Computed values

Cs2NaYH3F3 [R-3m] by r2SCAN meta-GGA => formation energy per atom -1.97 eV per atom
AgAl5O8 [F-43m] by r2SCAN+rVV10 => formation energy per atom -2.82 eV per atom
Pt2NiCoAl6 [P3m1] by MACE-MPA-0 (machine-learned potential) => formation energy per atom -0.75 eV per atom
Tl2HgO2 [C2/m] by r2SCANh => formation energy per atom -0.53 eV per atom